{"compound": "NiRh", "space_group": "I4_1/amd, #141", "system": "H_i", "method": "r²SCAN", "interstitial hydrogen binding energy [eV]": -0.10, "partial atomic volume of a single added H atom [Å3]": 2.6, "change in total magnetization of the cell upon insertion of one H atom [μB]": 0.30, "decrease in total magnetic moment on adding one H atom [μB]": -0.30}
{"compound": "Sc3Zr3Ni2", "space_group": "Pmc2_1, #26", "system": "H_i", "method": "r²SCAN", "interstitial hydrogen binding energy [eV]": 0.85, "partial atomic volume of a single added H atom [Å3]": 2.6, "change in total magnetization of the cell upon insertion of one H atom [μB]": 0.00}